Simulation summary

According to HISS+SOC, Z-phase TaCrN (P4/nmm) has a conventional cell volume of 64.77 Å³ and a number of formula units Z of 2.
According to r²SCAN+rVV10, CaMn2F6 (P-31m, No. 162) has a conventional cell volume (9 atoms) of 123.2 Å³.
According to r²SCAN+rVV10, CsAu4InS4 (P42/nmc) has a conventional cell volume of 577.8 Å³ and a number of formula units Z of 2.
At the PBEsol level, BiSbOS2 (Cmc21) shows a conventional cell volume (20 atoms) of 419.5 Å³ and a volume per atom of 20.98 Å³.
At the PBE level, Sn3SiO8 (Cmmm, No. 65) shows a conventional cell volume (24 atoms) of 275.6 Å³.
According to r2SCAN, AlBN2 (P-4m2, No. 115) has a conventional cell volume of 32.25 Å³, a number of atoms in the cell of 4 and a volume per atom of 8.061 Å³.
At the optB86b-vdW level, MgB4 (Pnma) shows a conventional cell volume (20 atoms) of 178.6 Å³.
According to MACE-MPA-0 (machine-learned potential), GeSiO4 (I-4) has a conventional cell volume of 195.3 Å³ and a number of atoms in the cell of 12.
According to r²SCAN+rVV10, LiWOF2 (P1, No. 1) has a conventional cell volume of 107.5 Å³ and a number of atoms in the cell of 10.
At the MS0 level, PbWO3 (Pm-3m, No. 221) shows a conventional cell volume (5 atoms) of 64.32 Å³.
At the SOGGA level, Pt3Zn2Al (Cmmm, No. 65) shows a conventional cell volume (Z = 2) of 167.8 Å³ and a volume per atom of 13.99 Å³.
At the PBEsol level, Sr4Li4AsPBi2 (P-6m2, No. 187) shows a conventional cell volume of 307.0 Å³, a number of formula units Z of 1 and a volume per atom of 25.58 Å³.
At the PBEsol level, NiPtAgAl (F-43m, No. 216) shows a conventional cell volume of 223.9 Å³, a number of atoms in the cell of 16 and a volume per atom of 13.99 Å³.
According to PBEsol, SrAl2ZrO6 (I-42m) has a conventional cell volume of 200.9 Å³, a number of formula units Z of 2 and a volume per atom of 10.05 Å³.
According to PBEsol, ReMoO6 (P4/mmm) has a conventional cell volume of 106.9 Å³, a number of atoms in the cell of 8 and a volume per atom of 13.36 Å³.
According to r²SCAN+rVV10, Sc3Bi2Se (P6_3/mmc, No. 194) has a conventional cell volume (12 atoms) of 300.4 Å³ and a volume per atom of 25.03 Å³.